Simulation summary

crystal; symmetry; theory; remark; result
Al3RhN; Pm-3m; r2SCAN; -; volume of the unit cell (5 atoms) 60.09 Å³
Li5Ta3S10; C2/m; r2SCAN; -; "volume of the unit cell 683.6 Å³; number of formula units Z 2"
In2GeSiO7; Cm; r2SCAN; -; "unit cell volume 273.9 Å³; number of formula units Z 2; volume per atom 12.45 Å³"
Li2RhAlO4; P-3m1; PBEsol; -; unit cell volume (8 atoms) 85.71 Å³
Ta2TiCr3P3; Amm2; PET-OMat-S (machine-learned potential); -; "unit cell volume 235.6 Å³; number of formula units Z 2; volume per atom 13.09 Å³"
InGaSe3; R3c; PBE; -; "cell volume (hexagonal axes) 736.4 Å³; number of atoms in the cell 30; volume per atom 24.55 Å³"
half-Heusler TiCoSb; -; rev-vdW-DF2; -; "unit cell volume 201.1 Å³; number of formula units Z 4"
Na2TaNbO6; Fm-3m; revTPSS; -; "unit cell volume 499.2 Å³; number of formula units Z 4"
Co2ZnSi; Cmmm; LDA; -; conventional cell volume (Z = 2) 84.27 Å³
Zn4SnGe3N8; P1; r2SCAN; -; "volume of the unit cell 189.7 Å³; number of formula units Z 1; volume per atom 11.86 Å³"
ordered Ga2Te0.75Se0.25; Amm2; MACE-MPA-0 (machine-learned potential); -; conventional cell volume (24 atoms) 579.2 Å³
Bi2TeS2; Pnma; r2SCAN+D4; -; "cell volume V 569.4 Å³; number of atoms in the cell 20"
defect stannite ZnIn2Se4; -; MACE-MPA-0 (machine-learned potential); -; volume of the conventional unit cell (Z = 2) 403.8 Å³
ordered In0.75Ga0.25; Pm-3m; LDA; -; unit cell volume (4 atoms) 91.19 Å³
SnGeSb4Te8; R-3m; rVV10; -; "cell volume (hexagonal axes, 42 atoms) 1399 Å³; volume per atom 33.30 Å³"
SiH4; C2/c; r2SCAN+D3(BJ); doubtful: two programs disagree under rev-vdW-DF2; unit cell volume (20 atoms) 241.5 Å³